Compound & Space group & Functional & Result \\
\hline
rhombohedral gold & R$\bar{3}$m & EAM (force field) & cell volume V (hexagonal axes, 3 atoms) 51.77 Å³ \\
rhombohedral La$_{3}$Ni$_{2}$ & R$\bar{3}$ & PET-OMat-S (machine-learned potential) & cell volume V (hexagonal axes, 45 atoms) 1149 Å³ \\
trigonal BaRh$_{2}$S$_{6}$ & P$\bar{3}$1m & DFT-PBEsol & cell volume V (9 atoms) 182.5 Å³ \\
Li3NpV2Se6 & P-1 & DFT-r2SCAN & cell volume V 244.0 Å³; number of formula units Z 1 \\
monoclinic Dy$_{3}$Ni$_{19}$B$_{10}$ & C2/m & DFT-r2SCAN & cell volume V (Z = 2) 646.4 Å³ \\
tetragonal Cs$_{2}$PtNpO$_{6}$ & I4/mmm & DFT-r2SCAN & cell volume V 375.4 Å³; number of atoms in the cell 20 \\
chalcopyrite-type LiPN$_{2}$ & - & DFT-PBE & cell volume V 152.2 Å³; number of formula units Z 4 \\
monoclinic InAlSe$_{2}$ & C2/c & DFT-r2SCAN & cell volume V 437.9 Å³; number of formula units Z 4; volume per atom 27.37 Å³ \\
monoclinic ZrTi$_{2}$S$_{3}$H$_{3}$Br$_{3}$ & Cm & r2SCAN+D3(BJ) & cell volume V (24 atoms) 393.7 Å³; volume per atom 16.41 Å³ \\
monoclinic ErMo$_{3}$ & P2$_{1}$/c & DFT-r2SCAN & cell volume V (Z = 20) 1523 Å³; volume per atom 19.04 Å³ \\
monoclinic CsAlSe$_{3}$ & Cc & AM05 & cell volume V (20 atoms) 682.1 Å³ \\
theta-Fe$_{4}$Al$_{13}$ & - & DFT-r2SCAN & cell volume V 1435 Å³; number of formula units Z 6 \\